DFT results

Q: What does TASK give for Cs2ZrI3Cl3 (Fmm2)?
A: The calculated band gap is 2.85 eV.

Q: What does LC-ωPBE give for Al1 In1 O6 W1 (P-31c) (+3% biaxial strain parallel to (0001)) (remark: doubtful: the run may have ended in a false, metastable or unconverged electronic or spin state)?
A: The calculated band gap is 9.68 eV.

Task: estimate the vdW-DF3-opt2 result for Be1 N1 Na1 (R3m).
Answer: calculated band gap 0.24 eV

Q: What does DFT-HSE06 give for Ge1 Si3 Sn2 (P3m1)?
A: The calculated band gap is 0.48 eV.